Simulation summary

* Sc2TaIr5B2 (P4/mbm), Mössbauer hyperfine parameters of 193Ir: DFT (r2SCAN) mean isomer shift δ with respect to metallic iridium 0.49 mm/s
* La2RhIr3Sb4 (P-4m2), Mössbauer hyperfine parameters of 193Ir: DFT (r2SCAN) mean isomer shift δ with respect to metallic iridium -0.34 mm/s
* Ca2Ir3Ge4 (Cmce), 193Ir Mössbauer spectrum: DFT (r2SCAN) mean isomer shift δ with respect to metallic iridium -0.04 mm/s
* Y3Rh2Ir7 (R-3m), Mössbauer hyperfine parameters of 193Ir: DFT (r2SCAN) mean isomer shift δ with respect to metallic iridium 1.15 mm/s
* TaIr2 (C2/m), 193Ir Mössbauer spectrum: DFT (r2SCAN) mean isomer shift δ with respect to metallic iridium 0.53 mm/s
* Ir3ZnAl2 (P4/mmm), Mössbauer hyperfine parameters of 193Ir: DFT (r2SCAN) mean isomer shift δ with respect to metallic iridium -0.68 mm/s
* Ca2Ir3AlSi4 (P-4m2), Mössbauer hyperfine parameters of 193Ir: DFT (r2SCAN) mean isomer shift δ with respect to metallic iridium 1.02 mm/s
* CrFeIr6 (P-6m2), Mössbauer hyperfine parameters of 193Ir: DFT (r2SCAN) mean isomer shift δ with respect to metallic iridium 0.45 mm/s
* MgIr6Si4 (P-6m2), 193Ir Mössbauer spectrum: DFT (r2SCAN) mean isomer shift δ with respect to metallic iridium -0.51 mm/s
* CaIr2GaP (P4/nmm), Mössbauer hyperfine parameters of 193Ir: DFT (r2SCAN) mean isomer shift δ with respect to metallic iridium 0.21 mm/s